Computed values

## InGa2PSb2 in #44
PBEsol results
volume of the conventional unit cell: 328.9 Å³
number of formula units Z: 2

## MnSiSb2 in #156
PET-OMat-S (machine-learned potential) results
volume of the conventional unit cell (Z = 1): 115.4 Å³
volume per atom: 28.84 Å³

## PtAu4Mg4 intermetallic in #139
PBEsol results
volume of the conventional unit cell: 302.2 Å³
number of formula units Z: 2

## anatase (TiO2)
r2SCAN results
volume of the conventional unit cell: 137.4 Å³
number of formula units Z: 4

## Cs2SnBr4I2 in #139
HSE06 results
volume of the conventional unit cell (18 atoms): 750.2 Å³

## ordered CdAs0.75P1.25 in #3
PET-OMAD-S (machine-learned potential) results
volume of the conventional unit cell: 273.7 Å³
number of atoms in the cell: 12

## Cu3Co9O16 in P-4
r2SCAN+U results
volume of the conventional unit cell: 270.8 Å³
number of formula units Z: 1

## FrLuS2 (francium lutetium sulfide) in #194
PBEsol results
volume of the conventional unit cell: 219.2 Å³
number of formula units Z: 2